Compound  Space group  Case  Functional  Remark  Result
CaAg2MgF6  P2_1/c, No. 14  -  DFT (r2SCAN)  -  first moment of the normalized silver partial phonon density of states 80 1/cm; first moment of the normalized calcium partial phonon density of states 242 1/cm; first moment of the normalized magnesium partial phonon density of states 345 1/cm; first moment of the normalized fluorine partial phonon density of states 251 1/cm
Pt2GeO6  C2/m, No. 12  -  r2SCAN+rVV10  -  C44 77.6 GPa; C55 106 GPa; C66 90.6 GPa; C15 91.1 GPa; C25 40.5 GPa; C35 94.2 GPa
YIrZn  Cmcm  -  DFT (r2SCAN)  -  shear modulus 48.8 GPa; E 130 GPa; negative ratio of transverse to axial strain 0.33; crystallographic density Dx 10.2 g cm⁻³; bulk modulus under hydrostatic loading 125 GPa; AU 0.21
CsTlHfBr6  P-31c, No. 163  -  r2SCAN+rVV10  -  formation energy -1.55 eV/atom
SrYTe2  R-3m, No. 166  -  r2SCAN+rVV10  -  Fermi-level density of states g(EF) in the presence of SOC 0.44 per eV per atom
AgCuAl2Te4  I-4, No. 82  -  DFT-PBEsol  without LO-TO splitting  highest Γ-point phonon frequency 317 1/cm
AcH2 (111) [Fm-3m]/HfSe2 (0001) [P-3m1] stack  -  -  r2SCAN+rVV10  -  shortest distance across the interface 3.01 angstrom; interfacial dipole energy -2.78 eV
Pd2P2O7 (palladium(II) diphosphate)  C2/c, No. 15  -  DFT (r2SCAN)  -  mean Pd on-site force constant 322 N/m; mean P on-site force constant 949 N/m; mean O on-site force constant 369 N/m
La5Rh4  Pnma, No. 62  -  DFT (r2SCAN)  -  mean atomic volume 24.9 Å^3/atom
NaAlP2SeS5  P1, No. 1  -  r2SCAN+D3(BJ)-ATM  -  mean atomic volume 21.5 Å^3/atom
TiPt6Pd  P4/mmm  at 10 GPa  PET-OMAD-S (machine-learned potential)  -  mean atomic volume 14.2 Å^3/atom
MgMo4Ir5  P4/mmm, No. 123  -  DFT (r2SCAN)  -  unit cell dimension a 2.786 angstrom; cell parameter along the c axis 19.05 angstrom
K2USb2Se6  C2/m, No. 12  -  r2SCAN+rVV10  -  E(VB) − E(VB−1) in the spin channel of the valence-band maximum 0.11 eV
ottemannite ditin trisulfide  Pnma, No. 62  -  phonons at Γ and the response to a field (r2SCAN+rVV10)  -  low-frequency dielectric constant used as input to AMSET 19.0; effective polar optical phonon energy ħω_po 25 meV
Sc3Mg  P6_3/mmc, No. 194  -  DFT (r2SCAN)  -  Sc 3d PDOS per atom integrated over occupied states 1.9; occupied Sc 3d band center relative to the Fermi level -0.88 eV
CaAuAs  P-6m2, No. 187  uniaxial strain ε = +1.5% along [1-100]  DFT-PBEsol  -  lowest optical phonon frequency at Γ (imaginary shown as negative) 24.10 1/cm